Calculated properties

Task: estimate the DFT (r2SCAN) result for Pd₅Al₂ (space group Pnma).
Answer: Pd 4d projected DOS at the Fermi level (states/eV per Pd atom) 0.19 and Al 3p projected DOS at the Fermi level (states/eV per Al atom) 0.23

Task: estimate the DFT (r2SCAN) result for Y₂ScIr₂ (space group P4/mbm).
Answer: 450 nm reflectance 55 %, 550 nm reflectance 53 %, 633 nm reflectance 55 % and 650 nm reflectance 56 %

Task: estimate the DFT (r2SCAN) result for RhIn₆Ge₂ (space group P6̄2m).
Answer: ħω_p (intraband, unscreened) 4.99 eV, minimum unscreened plasma energy over polarizations 4.42 eV, lowest-energy plasmon 12.69 eV, plasmonic quality factor −ε_1/ε_2 at 633 nm 0.54, solar absorptance at zero transmittance 27 % and daylight transmission at 10 nm thickness 12 %

Task: estimate the r2SCAN+rVV10 with HSE06 band edges result for P6/mmm NbAu2(11-20) on Pm-3m BaSnO3(100) (remark: this method failed a lab check: a barrier's change between two metals on one substrate).
Answer: Schottky barrier height for electrons -0.0969 eV and Schottky barrier height for holes 2.68 eV

Task: estimate the DFT (r2SCAN) result for Hg substituting for Au (site 4 of 7) in Au₁₃Cu₃ (space group Amm2) (sublattice concentration 1/26).
Answer: substitution energy 0.17 eV

Task: estimate the r2SCAN+rVV10 result for LiInPu₂Cl₈ (space group P2/m).
Answer: nearest-neighbour Li–Cl distance 2.54 angstrom, nearest-neighbour Pu–Cl distance 2.67 angstrom and nearest-neighbour In–Cl distance 3.03 angstrom

Task: estimate the DFT (PBEsol) result for K₂Na₃Br₅ (space group C2/m) (remark: doubtful).
Answer: directionally averaged hole effective mass (harmonic mean) 1.250 m_0

Q: What does rSCAN give for hexagonal-diamond Ge (remark: doubtful: the gap is so narrow that the bands may be crossed or inverted)?
A: The calculated lowest direct bandgap is 0.090 eV.

Task: estimate the rMS-RPBEl result for HfZrZn₂Ga₄ (space group I4/mmm) ((110) biaxial strain, ε = -0.5%).
Answer: average DOS within approximately ±0.2 eV of the Fermi level 0.263 states/eV per atom

Q: What does r2SCAN with spin–orbit coupling give for InAlSb₂ (space group I4̄2d) (remark: The undoped crystal's own electrons and holes change the coefficient by 10 μV/K or more up to 10¹⁸ per cm³ at 900 K, and the second set's often at heavier doping and lower temperature too. Those values hang on the gap, and on giving electrons and holes the same relaxation time. r2SCAN usually makes a gap too narrow. HSE06 gives these bands a gap of 1.15 eV)?
A: The Seebeck coefficient along a at zero doping and T = 600 K is -436 uV/K, the Seebeck coefficient along a at zero doping and T = 900 K is -305 uV/K, the undoped c-axis Seebeck coefficient at 600 K is -371 uV/K and the undoped c-axis Seebeck coefficient at 900 K is -232 uV/K.

Task: estimate the DFT (r2SCAN) result for Ti₂Fe₂Ir₂GaAl (space group P4̄m2).
Answer: Al-site V_zz -0.045 ×10²¹ V/m², Al quadrupolar asymmetry parameter η_Q 0.00, Al NQCC (absolute value) 0.159 MHz and highest zero-field quadrupole resonance frequency of the Al nuclei 0.048 MHz

Task: estimate the hybrid DFT (HSE06) result for a (010) slab of CdC₆O₄Cl₂·3H₂O (space group C2/c) (outermost layer 2 H, subsurface half a plane of O₄H₄ and 2 Cl, from the bulk band edges).
Answer: CBM depth below vacuum 3.81 eV

Task: estimate the DFT (r2SCAN) result for GdScV₂O₈ (space group I4̄m2).
Answer: distance to the convex hull 26 meV per atom, atomisation energy per atom 6.51 eV per atom and mass per unit volume 4.69 g/cm³

Q: What does r2SCAN+rVV10 give for Zr₂SeS₃ (space group C2/m)?
A: The highest lattice vibrational frequency is 340 cm-1, the frequency of the highest longitudinal optical (LO) mode at the Γ point is 338 cm-1, the average phonon frequency ⟨ω⟩ is 200 cm-1, the Debye temperature from the mean lattice vibrational frequency is 384 K, the largest phonon DOS gap is 0 cm-1 and the E_ZPE is 37.2 meV per atom.

Q: What does r2SCAN+rVV10 give for 2H-TaS₂ (space group P6₃/mmc)?
A: The pressure derivative of the highest mode frequency is 6.2 cm-1/GPa, the mode Grüneisen parameter γ(ω_max) is 0.54, the γ_min for phonon modes with ω ≥ 50 cm-1 is 0.19 and the bulk modulus B is 35 GPa.

Q: What does DFT (r2SCAN) give for Ba2ScHO3 (space group I4mm)?
A: The Sc-site V_zz is 4.29 ×10²¹ V/m², the Sc quadrupolar asymmetry parameter η_Q is 0.00, the Sc NQCC (absolute value) is 22.8 MHz, the highest zero-field quadrupole resonance frequency of the Sc nuclei is 4.89 MHz, the H-site V_zz is 0.136 ×10²¹ V/m² and the H quadrupolar asymmetry parameter η_Q is 0.00.